First-principles data

Tin on the antimony site (Sn_{Sb}) in rhombohedral GeSb2Te4 [R3m, rhombohedral] (3a position with (x, y, z) = (0, 0, 0.48)) was studied in r2SCAN+rVV10 with HSE06 band edges (remark: Its formation energy is below zero at every Fermi level, so either the crystal takes up this defect in bulk, or a competing phase that would limit it isn't listed), where its transition level ε(0/1-) measured from the VBM equals 0.00 eV and its transition level ε(0/1-) measured down from the CBM equals 0.40 eV.

Within r2SCAN with HSE06 band edges, a hydrogen interstitial defect (H_{i}) in triclinic Na2KP3O9 [P-1, triclinic] is found to have a transition level ε(1+/1-) measured from the VBM of 3.96 eV and a transition level ε(1+/1-) measured down from the CBM of 3.20 eV.